Computed values

CaHgF4 (P4/mmm) by r2SCAN meta-GGA => unit cell volume 83.79 Å³, number of formula units Z 1
TiTaO4 (P2/c) by optB88-vdW => unit cell volume (12 atoms) 135.5 Å³